Computed values

## Na2HfSnTe4 (P2/m), 119Sn Mössbauer spectrum
r2SCAN+rVV10 results
isomer shift against CaSnO3 or SnO2 (Sn): 3.56 mm/s
quadrupole splitting (Sn): -0.16 mm/s
field gradient Vzz (Sn): 1.89 ×10²¹ V/m²
field gradient's asymmetry (Sn): 0.23

## orthorhombic SiS2 (Ibam)
r2SCAN+rVV10 results
elastic constant (C11): 14.5 GPa
elastic constant (C12): 11.5 GPa
elastic constant (C13): -1.3 GPa
elastic constant (C22): 14.2 GPa
elastic constant (C23): 5.1 GPa
elastic constant (C33): 139 GPa

## BiCa2O4 (Pbam)
r2SCAN results
elastic constant (C11): 226 GPa
elastic constant (C12): 68.0 GPa
elastic constant (C13): 68.8 GPa
elastic constant (C22): 144 GPa
elastic constant (C23): 83.2 GPa
elastic constant (C33): 214 GPa

## Tc5Nb4Ti (P4/mmm)
r2SCAN results
unscreened plasma energy of free electrons: 5.68 eV
least unscreened plasma energy over polarisations: 5.27 eV
lowest plasmon: 10.97 eV
plasmonic quality −ε1/ε2 at 633 nm: 0.03
sunlight absorbed by an opaque piece: 39 %
daylight through a 10 nm film: 12 %

## CuSr2TeS5 (Cmc21)
r2SCAN results
energy above hull: 69 meV/atom
cohesive energy: 3.83 eV/atom
density: 4.16 g/cm³
formation energy with spin-orbit coupling: -1.098 eV/atom

## Al2O3 (C2/m), interstitial magnesium (Mg_i) diffusion, θ-phase, q=+2
HSE06 results
migration barrier (along [0 1 0]): 0.51 eV

## VHfSi (P4/nmm)
r2SCAN results
resistivity from phonons at 300 K (in the basal plane): 12.33 μΩ cm
resistivity from phonons at 300 K (along c): 28.30 μΩ cm
electron-phonon coupling constant λ: 0.195
electrons' mean free path at 300 K: 11.26 nm

## SnGa3Sc4 (Imm2)
r2SCAN results
states at the Fermi level: 0.76 per eV per atom

## MgCeS3 (P21/m)
r2SCAN results
electron density of states mass: 40 m_e
effective density of conduction states at 300 K: 6.3e+21 per cm³
distance to the next conduction band: 0.00 eV
hole mass: 0.41 m_e
hole density of states mass: 0.42 m_e
effective density of valence states at 300 K: 6.9e+18 per cm³

## PtTi2ZrO (I4/mcm)
r2SCAN results
energy of formation: -1.67 eV per atom

## RhSrH6 (R-3m)
HSE06 results
volume: 10.1 Å³ per atom

## MgCu2SiS4 (I-42m)
r2SCAN results
mean phonon frequency (Cu): 115 cm-1
mean phonon frequency (Mg): 244 cm-1
mean phonon frequency (Si): 382 cm-1
mean phonon frequency (S): 278 cm-1